DFT results

tetragonal TiTaC₂ [#123]
functional: PBEsol+DMFT
Sommerfeld constant: 2.896 mJ/(mol K²)

hexagonal Cu₃Ni₂Pt(11-20) [#187], 5.2 Å film
functional: PBEsol+DMFT
Sommerfeld constant: 34.962 mJ/(mol K²)

monoclinic CuCo₆ [#12]
functional: PBEsol+DMFT
Sommerfeld constant: 88.41 mJ/(mol K²)

rhombohedral NiIrSi₄ [#166]
functional: PBEsol+DMFT
Sommerfeld constant: 3.366 mJ/(mol K²)

monoclinic Pd₇Ta [#12]
functional: PBEsol+DMFT
Sommerfeld constant: 9.480 mJ/(mol K²)

O3-TiNaS₂(11-20) [#166], 6.9 Å film
functional: PBEsol+DMFT
Sommerfeld constant: 10.024 mJ/(mol K²)

tetragonal Ga₅PdSc [#123]
functional: PBEsol+DMFT
Sommerfeld constant: 5.425 mJ/(mol K²)

trigonal MoV₂Se₄Te₂ [#156]
functional: PBEsol+DMFT
Sommerfeld constant: 37.575 mJ/(mol K²)

orthorhombic RhCuScSi₂ [#22]
functional: PBEsol+DMFT
Sommerfeld constant: 7.745 mJ/(mol K²)

hexagonal BiTiSe₂(11-20) [#187], 3.5 Å film
functional: PBEsol+DMFT
Sommerfeld constant: 13.564 mJ/(mol K²)

tetragonal CrP [#109]
functional: PBEsol+DMFT
Sommerfeld constant: 6.452 mJ/(mol K²)

tetragonal PdPt₂(110) [#139], 3.9 Å film
functional: PBEsol+DMFT
Sommerfeld constant: 16.599 mJ/(mol K²)

TaNb2N3 [P4/mmm]
functional: PBEsol+DMFT
Sommerfeld constant: 12.102 mJ/(mol K²)

rhombohedral Nb₂ZrC₂ [#166], on the lattice of TaNb2C2
functional: PBEsol+DMFT
Sommerfeld constant: 3.145 mJ/(mol K²)

trigonal W₄NbTa(11-20) [#164], 4.5 Å film
functional: PBEsol+DMFT
Sommerfeld constant: 13.224 mJ/(mol K²)

tetragonal Ti₂Si [#129]
functional: PBEsol+DMFT
Sommerfeld constant: 7.914 mJ/(mol K²)